DFT results

Compound & Symmetry & Method & Remark & Magnetic moment [μB per formula unit] \\
\hline
Al$_{2}$CoFeMn$_{2}$Ni$_{2}$ & No. 115 & r²SCAN & doubtful: the cells may be in different spin or electronic states, so their differences needn't come from the stated change; another spin order may be lower & 9.00 \\
Eu$_{4}$O$_{4}$SSe & No. 12 & MVS & another spin order may be lower & 24.0 \\
NPTh & No. 63 & HSE06 & - & 0.00 \\
NiTi & No. 157 & r²SCAN & - & 0.40 \\